DFT results

| Formula | Symmetry | Theory | Result |
|---|---|---|---|
| Fr₂PI₃Br₂ | Cm, #8 | r2SCAN+D3(BJ)-ATM | volume of the unit cell 729.6 Å³; number of formula units Z 2 |
| NaSrHgBi | F-43m | r2SCAN | volume of the unit cell 491.6 Å³; number of formula units Z 4 |
| La8Ni8I3 | P-6m2 | r2SCAN | volume of the unit cell (Z = 1) 517.4 Å³ |
| rock-salt CaS | - | PET-MAD-S 1.6 (machine-learned potential) | volume of the unit cell 185.8 Å³; number of atoms in the cell 8 |
| Sc2PdAu | P4/mmm | r2SCAN+rVV10 | volume of the unit cell (Z = 1) 74.05 Å³ |
| Ba8PtAg2Au | P2/m | r2SCAN | volume of the unit cell 589.7 Å³; number of atoms in the cell 12 |
| GaSc₄SbO | Cmcm, #63 | r2SCAN | volume of the unit cell 540.1 Å³; number of formula units Z 4 |
| Zn₂PCl | P4̄m2, #115 | PBE | volume of the unit cell (Z = 1) 103.2 Å³; volume per atom 25.80 Å³ |
| Nb2NiBi | P21/m | HSEsol+SOC | volume of the unit cell (8 atoms) 139.9 Å³ |
| ordered Ta₅Mo₀.₅W₀.₅ | C2/m, #12 | PET-MAD-S 1.6 (machine-learned potential) | volume of the unit cell 424.1 Å³; number of atoms in the cell 24; volume per atom 17.67 Å³ |
| ScBaTlF₆ | P312, #149 | r2SCAN | volume of the unit cell (Z = 1) 175.5 Å³ |
| InGa2P3 | I-4m2 | PBEsol | volume of the unit cell 261.1 Å³; number of atoms in the cell 12 |
| ordered In₀.₇₅Al₀.₂₅As | Cm, #8 | PET-OMat-S (machine-learned potential) | volume of the unit cell 447.8 Å³; number of atoms in the cell 16 |
| Zn₆SSe₂Te₃ | Amm2, #38 | Stillinger-Weber (force field) | volume of the unit cell 1207 Å³; number of formula units Z 4 |
| Pd₂CoTe₂ | P321, #150 | r2SCAN | volume of the unit cell (Z = 3) 310.2 Å³; volume per atom 20.68 Å³ |
| Pb₃CdSe₄ | Pm3̄m, #221 | optB88-vdW | volume of the unit cell 235.3 Å³; number of formula units Z 1 |